First-principles data

SrCa2Mg3 (P4/mmm) by r²SCAN → electric field gradient Vzz at Sr -1.64 ×10²¹ V/m², EFG asymmetry parameter η at the Sr site 0.00, unsigned quadrupole coupling constant (QCC) of Sr 12.1 MHz, max. NQR freq. (Sr) 2.01 MHz, electric field gradient Vzz at Ca 0.30 ×10²¹ V/m², EFG asymmetry parameter η at the Ca site 0.00